Simulation summary

Task: estimate the r2SCAN with independent particles and HSE06's gap, at long wavelengths result for SnRb3P3S8 (Cmcm).
Answer: long-wave birefringence by independent particles 0.252 and long-wave refractive index by independent particles 2.22

Measurements on MgTi2O5 (Cmcm) find a refractive index of 2.23 (at 589 nm, greatest principal value).
Q: What does r2SCAN with independent particles and HSE06's gap, at long wavelengths give for karrooite (MgTi2O5) (Cmcm)?
A: The long-wave birefringence by independent particles is 0.094 and the long-wave refractive index by independent particles is 2.09.